Simulation summary

[r2SCAN+DMFT at 600 K with J = 1.5 eV and a fixed double counting] intermetallic Ta₃Mn₂ (I4/mmm, no. 139), j: 1.5, double counting: fixed, bands: r2scan, kelvin: 600 (remark: with mostly assumed scattering): electronic contribution to the thermal conductivity of the paramagnetic phase at 600 K (DMFT) = 28.2 W/m·K
[r2SCAN+U shifted to the HSE06 gap] Mg14CoVO16 (P4/mmm): theoretical offset of the absorption onset above the band gap = 0.03 eV, direct absorption edge (α = 10 μm⁻¹) = 5.63 eV, absorption coefficient at 589 nm from direct transitions = 0.00 per μm, ideal solar conversion efficiency of a 0.5 micron thick PV cell without phonon-assisted absorption = 1.8 %
[r²SCAN] CsCl-type GdAl: ΔH_f = -0.4 eV/atom
[r²SCAN] Ca on top of CdSe (0001): interfacial energy γ = -4.30 J/m^2